Calculated properties

Q: What does r²SCAN give for V2O5 (P-4m2)?
A: The electronic contribution to the dielectric constant is 5.87, the min. optical phonon freq. is 31 1/cm, the highest optical phonon frequency for q → 0 including the nonanalytic term is 1053 1/cm, the largest principal refractive index is 2.55 and the max. principal BEC of V is 8.60 e.
In the lab, V2O5 (Pmmn) shows an electronic permittivity of 4.

Task: estimate the r²SCAN result for Na2TiO3 (C2/m, #12).
Answer: electronic contribution to the dielectric constant 3.64, lowest Γ-point optical vibrational wavenumber 100 1/cm, highest optical phonon frequency for q → 0 including the nonanalytic term 831 1/cm, lowest polar transverse optical phonon frequency ωTO 114 1/cm and birefringence Δn at zero frequency 7.08

Task: estimate the r²SCAN result for Bi4HgSe7 (C2/m, #12).
Answer: electronic contribution to the dielectric constant 15.14

Task: estimate the r²SCAN result for Ba3B2C4N4 (C2/m, #12).
Answer: electronic contribution to the dielectric constant 5.22

Q: What does r²SCAN give for Tl3InCl4 (Pmmn, #59)?
A: The electronic contribution to the dielectric constant is 5.06.

Q: What does r²SCAN give for ordered PtAs1.5P0.5 (R-3, #148)?
A: The electronic contribution to the dielectric constant is 21.67, the lowest Γ-point optical vibrational wavenumber is 106 1/cm and the highest optical phonon frequency for q → 0 including the nonanalytic term is 425 1/cm.

Task: estimate the r²SCAN result for Cd2Ru(CN)6 (P-31m, #162).
Answer: electronic contribution to the dielectric constant 3.67

Q: What does r²SCAN give for NaScSi2O6 pyroxene?
A: The electronic contribution to the dielectric constant is 2.95, the min. optical phonon freq. is 100 1/cm, the highest optical phonon frequency for q → 0 including the nonanalytic term is 1150 1/cm and the wavenumber span over which the real part of the dielectric function ε1 is negative, within 770 to 1250 cm⁻¹ is 51 1/cm.

Q: What does r²SCAN give for Na3ScF6 (Fm-3m, #225)?
A: The electronic contribution to the dielectric constant is 1.93.

Q: What does r²SCAN give for CaAl2O4-II?
A: The electronic contribution to the dielectric constant is 2.82, the min. optical phonon freq. is 75 1/cm, the highest optical phonon frequency for q → 0 including the nonanalytic term is 934 1/cm and the reciprocal effective permittivity for polarons (1/ε∞ − 1/ε0) is 0.249.

Q: What does r²SCAN give for alpha-BaCu2Se2?
A: The electronic contribution to the dielectric constant is 9.00, the lowest Γ-point optical vibrational wavenumber is 47 1/cm and the highest optical phonon frequency for q → 0 including the nonanalytic term is 196 1/cm.

Q: What does r²SCAN give for NaLi3SiO4 (I4/m, #87)?
A: The electronic contribution to the dielectric constant is 2.51, the min. optical phonon freq. is -66 1/cm and the highest optical phonon frequency for q → 0 including the nonanalytic term is 1028 1/cm.

Task: estimate the r²SCAN result for Li2TlLuO4 (P2_1/m, #11).
Answer: electronic contribution to the dielectric constant 4.30, min. optical phonon freq. 46 1/cm, highest optical phonon frequency for q → 0 including the nonanalytic term 679 1/cm and in-phase vibration frequency of Li and its periodic replicas 428 1/cm

Task: estimate the r²SCAN result for NaMgPO4 (P2_1, #4).
Answer: electronic contribution to the dielectric constant 2.29

Task: estimate the r²SCAN result for LiBiSe2 (R-3m, #166).
Answer: electronic contribution to the dielectric constant 10.59, lowest Γ-point optical vibrational wavenumber 47 1/cm, highest optical phonon frequency for q → 0 including the nonanalytic term 293 1/cm and mean wavenumber of the polar vibrational modes 50 1/cm

Q: What does r²SCAN give for RbNaZrSe3 (C2/c, #15)?
A: The electronic contribution to the dielectric constant is 4.87.

Q: What does r²SCAN give for LiBiSn2Te4 (C2/m)?
A: The electronic contribution to the dielectric constant is 33.00.

Task: estimate the r²SCAN result for TlAlMo2O8 (P-3m1, #164).
Answer: electronic contribution to the dielectric constant 3.26, lowest Γ-point optical vibrational wavenumber -22 1/cm, highest optical phonon frequency for q → 0 including the nonanalytic term 1013 1/cm and birefringence Δn at zero frequency 0.41

Task: estimate the r²SCAN result for KLaS2 (R-3m, #166).
Answer: electronic contribution to the dielectric constant 4.35, lowest Γ-point optical vibrational wavenumber 96 1/cm, highest optical phonon frequency for q → 0 including the nonanalytic term 290 1/cm, birefringence Δn at zero frequency 1.04 and lowest polar transverse optical phonon frequency ωTO 150 1/cm

Task: estimate the r²SCAN result for WOI3 (Immm, #71).
Answer: electronic contribution to the dielectric constant 8.83, min. optical phonon freq. 23 1/cm, highest optical phonon frequency for q → 0 including the nonanalytic term 645 1/cm, largest principal refractive index 3.65 and max. principal BEC of W 11.37 e

Task: estimate the r²SCAN result for Cd2Sb3I (C2/c, #15).
Answer: electronic contribution to the dielectric constant 10.96

Task: estimate the r²SCAN result for ordered Cs0.5Na0.5BF4 (R-3, #148).
Answer: electronic contribution to the dielectric constant 1.79, min. optical phonon freq. 54 1/cm, highest optical phonon frequency for q → 0 including the nonanalytic term 1143 1/cm and reciprocal effective permittivity for polarons (1/ε∞ − 1/ε0) 0.320

Task: estimate the r²SCAN result for LiScO2 (I41/amd).
Answer: electronic contribution to the dielectric constant 3.94, min. optical phonon freq. 149 1/cm, highest optical phonon frequency for q → 0 including the nonanalytic term 767 1/cm, largest principal refractive index 1.99 and max. principal BEC of Sc 3.96 e

Task: estimate the r²SCAN result for ZrSnS4 (P2/m, #10).
Answer: electronic contribution to the dielectric constant 8.00

Q: What does r²SCAN give for LiSbP2Se6 (P2_1, #4)?
A: The electronic contribution to the dielectric constant is 7.13, the lowest Γ-point optical vibrational wavenumber is -17 1/cm and the highest optical phonon frequency for q → 0 including the nonanalytic term is 529 1/cm.

Q: What does r²SCAN give for BiCu2SbSe4 (Pmn2_1, #31)?
A: The electronic contribution to the dielectric constant is 12.31, the lowest Γ-point optical vibrational wavenumber is 25 1/cm and the highest optical phonon frequency for q → 0 including the nonanalytic term is 213 1/cm.

Q: What does r²SCAN give for AgCN (R3m, #160)?
A: The electronic contribution to the dielectric constant is 3.35, the lowest Γ-point optical vibrational wavenumber is 132 1/cm and the highest optical phonon frequency for q → 0 including the nonanalytic term is 2228 1/cm.

Q: What does r²SCAN give for Bi(C2O4)F (C2/m, #12)?
A: The electronic contribution to the dielectric constant is 3.17, the lowest Γ-point optical vibrational wavenumber is 74 1/cm and the highest optical phonon frequency for q → 0 including the nonanalytic term is 1738 1/cm.

Q: What does r²SCAN give for Bi(TeO3)F (P21/c)?
A: The electronic contribution to the dielectric constant is 4.64.

Q: What does r²SCAN give for KOCN (Ima2, #46)?
A: The electronic contribution to the dielectric constant is 2.29, the lowest Γ-point optical vibrational wavenumber is 99 1/cm and the highest optical phonon frequency for q → 0 including the nonanalytic term is 2256 1/cm.

Q: What does r²SCAN give for KLuInF7 (Amm2)?
A: The electronic contribution to the dielectric constant is 2.16, the lowest Γ-point optical vibrational wavenumber is 56 1/cm and the highest optical phonon frequency for q → 0 including the nonanalytic term is 579 1/cm.

Q: What does r²SCAN give for NaAsF6 (Fm-3m, #225)?
A: The electronic contribution to the dielectric constant is 1.70, the lowest Γ-point optical vibrational wavenumber is 8 1/cm and the highest optical phonon frequency for q → 0 including the nonanalytic term is 734 1/cm.